First-principles data

Zn₂Cd₃SeTe₄ (Cm, no. 8) / MACE-MPA-0 (machine-learned potential) / volume of the unit cell 651.5 Å³ / number of atoms in the cell 20